DFT results

According to r2SCAN, AlB3Ba3O9 (R-3) has an entropy of lattice vibrations at 50 K of 22 J/(mol K), an entropy of lattice vibrations at 100 K of 80 J/(mol K), an entropy of lattice vibrations at 200 K of 195 J/(mol K), an entropy of lattice vibrations at 298 K of 291 J/(mol K), an entropy of lattice vibrations at 600 K of 507 J/(mol K) and an entropy of lattice vibrations at 1000 K of 691 J/(mol K). According to r2SCAN, Ho2S3 (Pnma) has an entropy of lattice vibrations at 50 K of 16.0 J/(mol K), an entropy of lattice vibrations at 100 K of 50.5 J/(mol K), an entropy of lattice vibrations at 200 K of 112.5 J/(mol K), an entropy of lattice vibrations at 298 K of 157.0 J/(mol K), an entropy of lattice vibrations at 600 K of 240.5 J/(mol K) and an entropy of lattice vibrations at 1000 K of 303.0 J/(mol K). At the r2SCAN level, D023-ZrGa3 (I4/mmm) shows an entropy of lattice vibrations at 50 K of 12.8 J/(mol K), an entropy of lattice vibrations at 100 K of 46.8 J/(mol K), an entropy of lattice vibrations at 200 K of 102.4 J/(mol K), an entropy of lattice vibrations at 298 K of 139.6 J/(mol K), an entropy of lattice vibrations at 600 K of 207.2 J/(mol K) and an entropy of lattice vibrations at 1000 K of 258.0 J/(mol K). At the r²SCAN+rVV10 level, CuLaSSrTe2 (Cmcm) shows an entropy of lattice vibrations at 50 K of 42.6 J/(mol K), an entropy of lattice vibrations at 100 K of 108.6 J/(mol K), an entropy of lattice vibrations at 200 K of 198.0 J/(mol K), an entropy of lattice vibrations at 298 K of 255.0 J/(mol K), an entropy of lattice vibrations at 600 K of 358.2 J/(mol K) and an entropy of lattice vibrations at 1000 K of 433.8 J/(mol K). As measured, Ir (Fm-3m) has a standard entropy of 8.48 cal/(mol K) (fcc, 298 K). At the r2SCAN level, fcc Ir (Fm-3m) shows an entropy of lattice vibrations at 50 K of 2.5 J/(mol K), an entropy of lattice vibrations at 100 K of 11.3 J/(mol K), an entropy of lattice vibrations at 200 K of 25.5 J/(mol K), an entropy of lattice vibrations at 298 K of 34.9 J/(mol K), an entropy of lattice vibrations at 600 K of 51.9 J/(mol K) and an entropy of lattice vibrations at 1000 K of 64.6 J/(mol K). According to r2SCAN, NaLiB2N2H10 (P-1) has an entropy of lattice vibrations at 50 K of 14 J/(mol K), an entropy of lattice vibrations at 100 K of 48 J/(mol K), an entropy of lattice vibrations at 200 K of 117 J/(mol K), an entropy of lattice vibrations at 298 K of 176 J/(mol K), an entropy of lattice vibrations at 600 K of 320 J/(mol K) and an entropy of lattice vibrations at 1000 K of 464 J/(mol K). According to r2SCAN, AlBiO6Sr3 (P21/c) has an entropy of lattice vibrations at 50 K of 21 J/(mol K), an entropy of lattice vibrations at 100 K of 74 J/(mol K), an entropy of lattice vibrations at 200 K of 177 J/(mol K), an entropy of lattice vibrations at 298 K of 261 J/(mol K), an entropy of lattice vibrations at 600 K of 432 J/(mol K) and an entropy of lattice vibrations at 1000 K of 568 J/(mol K). At the r²SCAN+rVV10 level, C2H2O4Pb (P212121) shows an entropy of lattice vibrations at 50 K of 23.4 J/(mol K), an entropy of lattice vibrations at 100 K of 65.7 J/(mol K), an entropy of lattice vibrations at 200 K of 134.1 J/(mol K), an entropy of lattice vibrations at 298 K of 182.7 J/(mol K), an entropy of lattice vibrations at 600 K of 285.3 J/(mol K) and an entropy of lattice vibrations at 1000 K of 377.1 J/(mol K). According to r²SCAN+rVV10, Sr4Bi2O (I4mm) has an entropy of lattice vibrations at 50 K of 54.6 J/(mol K), an entropy of lattice vibrations at 100 K of 133.7 J/(mol K), an entropy of lattice vibrations at 200 K of 237.3 J/(mol K), an entropy of lattice vibrations at 298 K of 303.1 J/(mol K), an entropy of lattice vibrations at 600 K of 422.8 J/(mol K) and an entropy of lattice vibrations at 1000 K of 511.0 J/(mol K). At the r2SCAN level, Ag3AsF12 (P-1) shows an entropy of lattice vibrations at 50 K of 67 J/(mol K), an entropy of lattice vibrations at 100 K of 162 J/(mol K), an entropy of lattice vibrations at 200 K of 323 J/(mol K), an entropy of lattice vibrations at 298 K of 446 J/(mol K), an entropy of lattice vibrations at 600 K of 698 J/(mol K) and an entropy of lattice vibrations at 1000 K of 894 J/(mol K). According to r2SCAN, O12S3TiZn (R3c) has an entropy of lattice vibrations at 50 K of 26 J/(mol K), an entropy of lattice vibrations at 100 K of 85 J/(mol K), an entropy of lattice vibrations at 200 K of 201 J/(mol K), an entropy of lattice vibrations at 298 K of 298 J/(mol K), an entropy of lattice vibrations at 600 K of 520 J/(mol K) and an entropy of lattice vibrations at 1000 K of 714 J/(mol K). According to r2SCAN, Zn2(AsO4)(OH) (P-1) has an entropy of lattice vibrations at 50 K of 13.5 J/(mol K), an entropy of lattice vibrations at 100 K of 46.8 J/(mol K), an entropy of lattice vibrations at 200 K of 113.4 J/(mol K), an entropy of lattice vibrations at 298 K of 169.2 J/(mol K), an entropy of lattice vibrations at 600 K of 293.4 J/(mol K) and an entropy of lattice vibrations at 1000 K of 396.9 J/(mol K). According to r²SCAN+rVV10, BiCrSe3 (P21/m) has an entropy of lattice vibrations at 50 K of 27.0 J/(mol K), an entropy of lattice vibrations at 100 K of 74.0 J/(mol K), an entropy of lattice vibrations at 200 K of 145.0 J/(mol K), an entropy of lattice vibrations at 298 K of 191.5 J/(mol K), an entropy of lattice vibrations at 600 K of 276.5 J/(mol K) and an entropy of lattice vibrations at 1000 K of 340.0 J/(mol K). At the r²SCAN+U level, Mg6MnNiO8 (P4/mmm) shows an entropy of lattice vibrations at 50 K of 3 J/(mol K), an entropy of lattice vibrations at 100 K of 32 J/(mol K), an entropy of lattice vibrations at 200 K of 139 J/(mol K), an entropy of lattice vibrations at 298 K of 246 J/(mol K), an entropy of lattice vibrations at 600 K of 488 J/(mol K) and an entropy of lattice vibrations at 1000 K of 682 J/(mol K). At the r2SCAN level, Li2BeSiO4 (Pc) shows an entropy of lattice vibrations at 50 K of 1.6 J/(mol K), an entropy of lattice vibrations at 100 K of 10.4 J/(mol K), an entropy of lattice vibrations at 200 K of 46.4 J/(mol K), an entropy of lattice vibrations at 298 K of 87.2 J/(mol K), an entropy of lattice vibrations at 600 K of 191.2 J/(mol K) and an entropy of lattice vibrations at 1000 K of 284.0 J/(mol K). According to r²SCAN+U, BaLa3O12Ti4 (P1) has an entropy of lattice vibrations at 50 K of 32 J/(mol K), an entropy of lattice vibrations at 100 K of 112 J/(mol K), an entropy of lattice vibrations at 200 K of 286 J/(mol K), an entropy of lattice vibrations at 298 K of 434 J/(mol K), an entropy of lattice vibrations at 600 K of 744 J/(mol K) and an entropy of lattice vibrations at 1000 K of 990 J/(mol K). At the r²SCAN+rVV10 level, HgCdSe2 (R3m) shows an entropy of lattice vibrations at 50 K of 48.0 J/(mol K), an entropy of lattice vibrations at 100 K of 92.4 J/(mol K), an entropy of lattice vibrations at 200 K of 152.4 J/(mol K), an entropy of lattice vibrations at 298 K of 190.0 J/(mol K), an entropy of lattice vibrations at 600 K of 258.8 J/(mol K) and an entropy of lattice vibrations at 1000 K of 309.6 J/(mol K). At the r2SCAN level, LaTeF (P63/mmc) shows an entropy of lattice vibrations at 50 K of 14.4 J/(mol K), an entropy of lattice vibrations at 100 K of 42.0 J/(mol K), an entropy of lattice vibrations at 200 K of 83.7 J/(mol K), an entropy of lattice vibrations at 298 K of 111.3 J/(mol K), an entropy of lattice vibrations at 600 K of 162.3 J/(mol K) and an entropy of lattice vibrations at 1000 K of 200.1 J/(mol K). At the r2SCAN level, H5PtRb3 (P4/mbm) shows an entropy of lattice vibrations at 50 K of 63.0 J/(mol K), an entropy of lattice vibrations at 100 K of 124.2 J/(mol K), an entropy of lattice vibrations at 200 K of 200.7 J/(mol K), an entropy of lattice vibrations at 298 K of 254.7 J/(mol K), an entropy of lattice vibrations at 600 K of 369.9 J/(mol K) and an entropy of lattice vibrations at 1000 K of 468.0 J/(mol K). According to r2SCAN, RuZn3 (I4/mmm) has an entropy of lattice vibrations at 50 K of 10.0 J/(mol K), an entropy of lattice vibrations at 100 K of 41.6 J/(mol K), an entropy of lattice vibrations at 200 K of 96.0 J/(mol K), an entropy of lattice vibrations at 298 K of 132.8 J/(mol K), an entropy of lattice vibrations at 600 K of 200.4 J/(mol K) and an entropy of lattice vibrations at 1000 K of 251.2 J/(mol K). At the r2SCAN level, olivine Er2S4Zn shows an entropy of lattice vibrations at 50 K of 28.0 J/(mol K), an entropy of lattice vibrations at 100 K of 78.4 J/(mol K), an entropy of lattice vibrations at 200 K of 165.2 J/(mol K), an entropy of lattice vibrations at 298 K of 227.5 J/(mol K), an entropy of lattice vibrations at 600 K of 343.7 J/(mol K) and an entropy of lattice vibrations at 1000 K of 431.9 J/(mol K). At the r2SCAN level, AuCuO4Y2 (P-6m2) shows an entropy of lattice vibrations at 50 K of 28.8 J/(mol K), an entropy of lattice vibrations at 100 K of 72.8 J/(mol K), an entropy of lattice vibrations at 200 K of 149.6 J/(mol K), an entropy of lattice vibrations at 298 K of 209.6 J/(mol K), an entropy of lattice vibrations at 600 K of 334.4 J/(mol K) and an entropy of lattice vibrations at 1000 K of 432.8 J/(mol K). According to r²SCAN+rVV10, Br5CdCs3 (I4/mcm) has an entropy of lattice vibrations at 50 K of 137.7 J/(mol K), an entropy of lattice vibrations at 100 K of 262.8 J/(mol K), an entropy of lattice vibrations at 200 K of 407.7 J/(mol K), an entropy of lattice vibrations at 298 K of 495.9 J/(mol K), an entropy of lattice vibrations at 600 K of 651.6 J/(mol K) and an entropy of lattice vibrations at 1000 K of 765.9 J/(mol K). At the r²SCAN+rVV10 level, AcNaS2 (I41/amd) shows an entropy of lattice vibrations at 50 K of 18.4 J/(mol K), an entropy of lattice vibrations at 100 K of 54.0 J/(mol K), an entropy of lattice vibrations at 200 K of 109.6 J/(mol K), an entropy of lattice vibrations at 298 K of 146.4 J/(mol K), an entropy of lattice vibrations at 600 K of 214.4 J/(mol K) and an entropy of lattice vibrations at 1000 K of 264.8 J/(mol K).